According to r2SCAN, YB$_3$O$_6$ (space group Ibam) has a net magnetic moment of 0.00 μB per formula unit.

At the r2SCAN level, Sr$_{23}$SnSi$_8$O$_{40}$ (space group P4) shows a net magnetic moment of 0.00 μB/formula unit.

According to r2SCAN+rVV10, BaYCuO$_3$ (space group Pnma) has a net magnetic moment of 0.00 μB per formula unit.

According to r2SCAN, Cd4MnFe4Al6S20 (space group C2) has a magnetic moment of 5.00 μB/formula unit.

According to r2SCAN+rVV10, GaTeCl (space group Pnma) has a magnetic moment of 0.00 μB per formula unit.

At the r2SCAN+U level, CaMn4Si5O15 (space group P-1) shows a total magnetic moment of 0.00 μB per formula unit.

According to r2SCAN+rVV10, α-NiMoO$_4$ has a net magnetic moment per f.u. of 0.00 μB.

At the r2SCAN+U level, V$_3$BrF$_7$ (space group P4$_2$/mmc) shows a total spin moment per formula unit of 7.00 μB.

According to WC, CoNiCuIn (space group Pmmm) (remark: another spin order may be lower) has a magnetic moment per formula unit of 1.11 μB.

At the r2SCAN level, CsPa$_2$O$_6$ (space group Fd$\bar{3}$m) shows a magnetic moment of 1.00 μB/formula unit.

At the r2SCAN+rVV10 level, RbYI$_3$ (space group P6$_3$/m) shows a net moment of 0.00 μB/formula unit.

At the r2SCAN level, Ca3SnO (space group P63/mmc) shows a magnetic moment per formula unit of 0.00 μB.